Computed values

With r2SCAN+U, we obtain for Cr₂Al₄O₉ (No. 165) an electron occupation of the 3p subshell per aluminum atom of 0.7, a barycentre of the filled part of the Al 3p band referenced to the valence band edge Ev of -4.71 eV, an electron occupation of the 3d subshell per chromium atom of 4.1, a barycentre of the filled part of the Cr 3d band referenced to the valence band edge Ev of -1.98 eV, an electron occupation of the 2p subshell per oxygen atom of 5.1 and a barycentre of the filled part of the O 2p band referenced to the valence band edge Ev of -3.49 eV.
With r2SCAN+rVV10, we obtain for Ca5Sb2As (Pnma) an electron occupation of the 5s subshell per antimony atom of 1.8, a barycentre of the filled part of the Sb 5s band referenced to the valence band edge Ev of -9.06 eV, an electron occupation of the 5p subshell per antimony atom of 4.9, a barycentre of the filled part of the Sb 5p band referenced to the valence band edge Ev of -2.15 eV, an electron occupation of the 4s subshell per arsenic atom of 1.8 and a barycentre of the filled part of the As 4s band referenced to the valence band edge Ev of -10.58 eV.
With DFT-r2SCAN, we obtain for SrAuZnGa2 (I-4m2) an electron occupation of the 5d subshell per gold atom of 9.6, a normalized first moment of the occupied Au 5d projected density of states about EF of -4.95 eV, an electron occupation of the 3d subshell per zinc atom of 10, a normalized first moment of the occupied Zn 3d projected density of states about EF of -7.45 eV, an electron occupation of the 4s subshell per gallium atom of 1.4 and a normalized first moment of the occupied Ga 4s projected density of states about EF of -6.42 eV.
Calculations on V₂RbSbO₈ (No. 62) with DFT-r2SCAN yield an electron occupation of the 5p subshell per antimony atom of 1.0, a barycentre of the filled part of the Sb 5p band referenced to the valence band edge Ev of -4.81 eV, an electron occupation of the 2p subshell per oxygen atom of 4.9 and a barycentre of the filled part of the O 2p band referenced to the valence band edge Ev of -1.94 eV.
Calculations on Pu₅Sr₅O₁₈ (No. 2) with r2SCAN+U yield an electron occupation of the 6d subshell per plutonium atom of 1.5, a barycentre of the filled part of the Pu 6d band referenced to the valence band edge Ev of -3.39 eV, an electron occupation of the 5f subshell per plutonium atom of 4.7, a barycentre of the filled part of the Pu 5f band referenced to the valence band edge Ev of -1.55 eV, an electron occupation of the 2p subshell per oxygen atom of 4.7 and a barycentre of the filled part of the O 2p band referenced to the valence band edge Ev of -2.50 eV.
Calculations on CuNiY (No. 51) with DFT-r2SCAN yield an electron occupation of the 4d subshell per yttrium atom of 2.2, a normalized first moment of the occupied Y 4d projected density of states about EF of -2.50 eV, an electron occupation of the 3d subshell per nickel atom of 8.9, a normalized first moment of the occupied Ni 3d projected density of states about EF of -1.90 eV, an electron occupation of the 3d subshell per copper atom of 9.7 and a normalized first moment of the occupied Cu 3d projected density of states about EF of -3.23 eV.
Calculations on Rh₂TaSr (No. 123) with DFT-r2SCAN yield an electron occupation of the 5d subshell per tantalum atom of 3.8, a normalized first moment of the occupied Ta 5d projected density of states about EF of -3.41 eV, an electron occupation of the 4d subshell per rhodium atom of 8.4 and a normalized first moment of the occupied Rh 4d projected density of states about EF of -2.82 eV.
With r2SCAN+U, we obtain for Cr₂ScAgO₇ (No. 5) an electron occupation of the 4d subshell per silver atom of 9.8, a normalized first moment of the occupied Ag 4d projected density of states about EF of -2.31 eV, an electron occupation of the 3d subshell per scandium atom of 1.1, a normalized first moment of the occupied Sc 3d projected density of states about EF of -4.71 eV, an electron occupation of the 3d subshell per chromium atom of 3.9 and a normalized first moment of the occupied Cr 3d projected density of states about EF of -4.94 eV.
With DFT-r2SCAN, we obtain for La3Ni4Cu2 (C2/m) an electron occupation of the 5d subshell per lanthanum atom of 2.4, a normalized first moment of the occupied La 5d projected density of states about EF of -2.29 eV, an electron occupation of the 4f subshell per lanthanum atom of 0.2, a normalized first moment of the occupied La 4f projected density of states about EF of -1.79 eV, an electron occupation of the 3d subshell per nickel atom of 8.9 and a normalized first moment of the occupied Ni 3d projected density of states about EF of -1.82 eV.
With DFT-r2SCAN, we obtain for AlCu₂SeS₂ (No. 9) an electron occupation of the 3d subshell per copper atom of 9.6, a normalized first moment of the occupied Cu 3d projected density of states about EF of -2.15 eV, an electron occupation of the 3p subshell per aluminum atom of 1.6, an electron occupation of the 4p subshell per selenium atom of 4.8, a normalized first moment of the occupied Se 4p projected density of states about EF of -3.25 eV and an electron occupation of the 3p subshell per sulfur atom of 4.8.
Calculations on C₂₄H₃₂CuN₈O₄S₂ (No. 2) with r2SCAN+rVV10 yield an electron occupation of the 2p subshell per nitrogen atom of 3.5, a barycentre of the filled part of the N 2p band referenced to the valence band edge Ev of -4.70 eV, an electron occupation of the 1s subshell per hydrogen atom of 0.7, a barycentre of the filled part of the H 1s band referenced to the valence band edge Ev of -5.60 eV, an electron occupation of the 3d subshell per copper atom of 9.2 and a barycentre of the filled part of the Cu 3d band referenced to the valence band edge Ev of -2.05 eV.
With DFT-r2SCAN, we obtain for Ni₄LaSi (No. 65) an electron occupation of the 3p subshell per silicon atom of 3.2 and a normalized first moment of the occupied Si 3p projected density of states about EF of -4.17 eV.